Computed values

Q: What does PBEsol+DMFT at 600 K with a fixed double counting, paramagnetic give for FeCuLa$_2$O$_6$ [R$\bar{3}$] (double counting: fixed, kelvin: 600)?
A: The mass enhancement by DMFT is 4.6, the electronic heat capacity coefficient γ by DMFT, per formula unit is 177.9 mJ/(mol K²), the paramagnet's largest lasting local moment along one axis by DMFT is 2.8 μB and the largest instantaneous local moment along one axis by DMFT is 3.05 μB.

Task: estimate the PBEsol+DMFT at 600 K with a fixed double counting, paramagnetic result for Co$_2$KTe$_2$ [Cmmm] (double counting: fixed, kelvin: 600).
Answer: mass enhancement by DMFT 3.2, electronic heat capacity coefficient γ by DMFT, per formula unit 76.3 mJ/(mol K²), paramagnet's largest lasting local moment along one axis by DMFT 1.3 μB and largest instantaneous local moment along one axis by DMFT 1.78 μB